{"compound": "SrSn4Te5", "space_group": "I4/m, #87", "system": "temperature: 600", "method": "self-consistent phonons (a learned potential corrected by r²SCAN+rVV10, on DFT's structure as the potential relaxed it when warm)", "vibrational free energy F_vib at T = 600 K (SCPH, r²SCAN-corrected ML potential) [meV/atom]": -264.8, "lattice vibrational entropy at T = 600 K (SCPH, ML force field corrected to r2SCAN) [J/(mol K)]": 675}